Computed values

Mg4Zn2In [R-3m] by DFT (r2SCAN) → Zn 3d orbital occupancy per atom 10, barycentre of the filled part of the Zn 3d band referenced to the Fermi energy -7.65 eV, In 5s orbital occupancy per atom 1.7, barycentre of the filled part of the In 5s band referenced to the Fermi energy -5.93 eV, In 5p orbital occupancy per atom 3.7, barycentre of the filled part of the In 5p band referenced to the Fermi energy -3.03 eV
VTi2C2 [C2/m, No. 12] by DFT (r2SCAN) → averaged Ti self-IFC 260 N/m, averaged V self-IFC 242 N/m, averaged C self-IFC 263 N/m
rhombohedral perovskite LaCuO3(01-12) on hexagonal Hf3Al3C5(0001) by r2SCAN+rVV10 → ideal work of separation 6.03 J/m^2, d_min (film–substrate) 1.75 angstrom, Φ(LaCuO3) − Φ(Hf3Al3C5) 3.25 eV
SrCa3F8 [Pm-3m], (111) surface, ending in 4 F over SrCa3, from the bulk band edges by hybrid DFT (HSE06) → surface ionisation energy 9.53 eV